Computed values

crystal & symmetry & functional & result \\
\hline
ThCu$_{6}$ & Pnma, no. 62 & r²SCAN & principal EFG component V$_{zz}$ at the Th site 3.81 ×10²¹ V/m²; asymmetry parameter η of the Th EFG tensor 0.72; Th quadrupolar coupling constant C$_{Q}$ (absolute value) 287 MHz; maximum thorium nuclear quadrupole resonance (NQR) frequency 79.4 MHz \\
MgHfPd$_{2}$Bi$_{2}$ & I$\bar{4}$2d, no. 122 & r²SCAN & principal EFG component V$_{zz}$ at the Bi site -13.6 ×10²¹ V/m²; asymmetry parameter η of the Bi EFG tensor 0.54; Bi quadrupolar coupling constant C$_{Q}$ (absolute value) 139 MHz; maximum bismuth nuclear quadrupole resonance (NQR) frequency 22.6 MHz \\